Compound & Space group & Case & Theory & Remark & Result \\
\hline
bixbyite indium oxide & Ia$\bar{3}$ & diffusion of interstitial sulfur, charge state +2 & r2SCAN meta-GGA & - & ΔE$_m$ for 3D migration 1.46 eV \\
diamond-cubic germanium & - & diffusion of interstitial ruthenium, charge state 0, unpaired electrons: 2 & r2SCAN meta-GGA & - & ΔE$_m$ for three-dimensional migration 0.47 eV \\
orthorhombic BiZn$_2$O$_2$(PO$_4$) & Pnma & diffusion of interstitial zinc, ion charge: 2, path: the easiest & r²SCAN on a learned potential's paths & - & activation barrier for hopping 0.53 eV \\
diamond-cubic silicon & - & migration of the Al$_{Si}$–V$_{Si}$ pair, charge state -1 & CCSD(T) embedded in RPA+ & In r2SCAN, at the lowest form, the triplet lies only +0.06 eV from the closed shell before it relaxes, and it has a path only in the smaller cell; HSE06's own value at that k-point differs by 0.32 eV from that with the cell's usual sampling, so the defect's levels disperse or its state differs; The program warned of gap_may_close; The program warned of embedding_orbital_count_uncertain and gap_may_close; this method missed its lab check & ΔE$_m$ for three-dimensional migration 1.63 eV \\
tetragonal Sr$_4$Bi$_2$O & I4/mmm & strontium vacancy (V$_{Sr}$) diffusion, ion charge: 2, path: the easiest & r²SCAN+rVV10 on a learned potential's paths & - & activation barrier for hopping 0.91 eV \\
zinc-blende boron nitride & - & diffusion of interstitial carbon, charge state +2 & RPA+ on r²SCAN's orbitals & this method missed its lab check & ΔE$_m$ for three-dimensional migration 1.46 eV \\
Ga2O3 & - & Cl migration by the interstitial mechanism, β-phase, charge +1 & HSE06 hybrid DFT & this method missed its lab check & migration energy barrier in the [0 1 0] direction 0.31 eV \\
ZnO & P63mc & Ta migration by the interstitial mechanism, wurtzite, charge +3 & r2SCAN meta-GGA & In r2SCAN a form with the displaced host atom further from the guest, or the host further rearranged, lies up to 0.6 eV below the lowest compact form; In r2SCAN, at the highest saddle, a mostly filled level lies 0.18 eV above the host's conduction edge, so with that method's gap the defect may not hold this charge there & energy barrier for migration within the (0 0 1) plane 1.26 eV \\
AgZn2GaSe4 & I-42m & Ag migration by the vacancy mechanism, charge: 1, path: the easiest & HSE06 on a learned potential's paths & - & activation barrier for hopping 1.50 eV \\
bulk 2H-molybdenum disulfide & P6$_3$/mmc & diffusion of interstitial gallium, charge state +1 & r2SCAN meta-GGA & r2SCAN's barrier changed by -0.12 eV from the smaller supercell to the larger, so it may not be converged in the cell's size & energy barrier for migration within the (0 0 1) plane 1.35 eV \\
wurtzite aluminum nitride & - & diffusion of interstitial helium, charge state 0 & CCSD(T) embedded in RPA+ & this method missed its lab check & migration energy barrier in the [0 0 1] direction 1.79 eV \\
zinc-blende cadmium telluride & - & diffusion of interstitial copper, charge state +1 & RPA+ on HSE06's orbitals & this method missed its lab check & ΔE$_m$ for three-dimensional migration 0.44 eV \\
zinc-blende boron arsenide & - & diffusion of interstitial nitrogen, charge state +1 & r2SCAN meta-GGA & this method missed its lab check & ΔE$_m$ for three-dimensional migration 1.45 eV \\
HfAl4C4 & P-3m1 & Al migration by the interstitial mechanism, path: the easiest & r²SCAN on a learned potential's paths & - & activation barrier for hopping 1.28 eV \\
rutile titanium dioxide & P4$_2$/mnm & diffusion of interstitial bromine, charge state +1 & r2SCAN meta-GGA & - & ΔE$_m$ for 3D migration 0.94 eV \\
ZrO2 & - & V migration by the interstitial mechanism, monoclinic, charge +5 & HSE06 hybrid DFT & this method missed its lab check & migration energy barrier in the [1 0 1] direction 2.17 eV \\
C & Fd-3m & B migration by the vacancy mechanism, diamond-cubic, on C's site, paired with a vacancy of C, charge -2, unpaired electrons: 1 & r2SCAN meta-GGA & - & ΔE$_m$ for 3D migration 3.53 eV; energy of the highest saddle point for an impurity jump 0.97 eV \\
rock-salt sodium hydride & - & sodium vacancy (V$_{Na}$) diffusion, charge state -1 & RPA+ on r²SCAN's orbitals & - & hopping barrier ΔE$_m$ for the shortest site-to-site jump (3.39 Å) 0.48 eV \\
zinc-blende ZnS & - & diffusion of interstitial aluminum, charge state +3 & RPA+ on HSE06's orbitals & In r2SCAN a form with the displaced host atom further from the guest, or the host further rearranged, lies up to 0.3 eV below the lowest compact form; this method missed its lab check & ΔE$_m$ for three-dimensional migration 1.81 eV \\
orthorhombic disilicon dinitride oxide & - & diffusion of interstitial silver, charge state +1 & HSE06 hybrid DFT & this method missed its lab check & migration energy barrier in the [0 0 1] direction 0.64 eV \\
corundum alumina & - & diffusion of interstitial indium, charge state +1 & RPA+ on r²SCAN's orbitals & this method missed its lab check & migration energy barrier in the [0 0 1] direction 1.67 eV \\
cuprite cuprous oxide & - & diffusion of interstitial hydrogen, charge state +1 & RPA+ on HSE06's orbitals & this method missed its lab check & ΔE$_m$ for three-dimensional migration 0.21 eV \\
rock-salt titanium carbide & Fm$\bar{3}$m & diffusion of interstitial boron & r2SCAN meta-GGA & - & ΔE$_m$ for 3D migration 1.34 eV \\
hexagonal lanthanum oxide & P$\bar{3}$m1 & diffusion of interstitial carbon, charge state +4 & r2SCAN meta-GGA & - & energy barrier for migration within the (0 0 1) plane 1.44 eV; upper limit of the migration energy for three-dimensional diffusion 2.69 eV \\